{"compound": "CoNa2P2O7", "space_group": "P-421m", "method": "r2SCAN+U+rVV10", "bulk modulus B0 [GPa]": 60}